DFT results

S2 Tb1 in P21/c was studied in r2SCAN + spin-orbit coupling (remark: The undoped crystal's own electrons and holes change the coefficient by 10 μV/K or more up to 10¹⁸ per cm³ at 600 K and up to 10¹⁹ at 900 K, and the second set's often at heavier doping and lower temperature too. Those values hang on the gap, and on giving electrons and holes the same relaxation time. r2SCAN usually makes a gap too narrow. In the DFT code and without spin-orbit coupling, HSE06 gives these bands a gap of 1.06 eV), where its intrinsic conductivity per unit relaxation time (σ/τ) along the best-conducting principal axis at T = 600 K equals 0.027 ×10¹⁸ per Ω m s, its intrinsic conductivity per unit relaxation time (σ/τ) along the best-conducting principal axis at T = 900 K equals 0.36 ×10¹⁸ per Ω m s, its intrinsic conductivity per relaxation time σ/τ at 600 K along the second most conductive axis equals 0.018 ×10¹⁸ per Ω m s, its intrinsic conductivity per relaxation time σ/τ at 900 K along the second most conductive axis equals 0.24 ×10¹⁸ per Ω m s, its smallest eigenvalue of the σ/τ tensor at zero doping and 600 K equals 0.0056 ×10¹⁸ per Ω m s and its smallest eigenvalue of the σ/τ tensor at zero doping and 900 K equals 0.075 ×10¹⁸ per Ω m s.
Within r2SCAN + spin-orbit coupling, O3 Pd1 Se1 in P21/m (remark: The undoped crystal's own electrons and holes change the coefficient by 10 μV/K or more up to 10¹⁸ per cm³ at 900 K, and the second set's often at heavier doping and lower temperature too. Those values hang on the gap, and on giving electrons and holes the same relaxation time. r2SCAN usually makes a gap too narrow. HSE06 gives these bands a gap of 2.80 eV) is found to have an intrinsic conductivity per unit relaxation time (σ/τ) along the best-conducting principal axis at T = 900 K of 0.0041 ×10¹⁸ per Ω m s, an intrinsic conductivity per relaxation time σ/τ at 900 K along the second most conductive axis of 0.0038 ×10¹⁸ per Ω m s and a smallest eigenvalue of the σ/τ tensor at zero doping and 900 K of 0.0014 ×10¹⁸ per Ω m s.
Ag1 Cu1 Hg1 Se4 Si1 in I-4 was studied in HSE06 + spin-orbit coupling, where its electrical conductivity per relaxation time σ/τ of the undoped material at 600 K equals 0.0017 ×10¹⁸ per Ω m s and its electrical conductivity per relaxation time σ/τ of the undoped material at 900 K equals 0.047 ×10¹⁸ per Ω m s.
Al3 Cu1 P2 Se2 in P-4m2 was studied in r2SCAN + spin-orbit coupling (remark: The undoped crystal's own electrons and holes change the coefficient by 10 μV/K or more up to 10¹⁸ per cm³ at 900 K, and the second set's often at heavier doping and lower temperature too. Those values hang on the gap, and on giving electrons and holes the same relaxation time. r2SCAN usually makes a gap too narrow. HSE06 gives these bands a gap of 1.87 eV), where its electrical conductivity per relaxation time σ/τ of the undoped material at 600 K equals 0.00014 ×10¹⁸ per Ω m s and its electrical conductivity per relaxation time σ/τ of the undoped material at 900 K equals 0.012 ×10¹⁸ per Ω m s.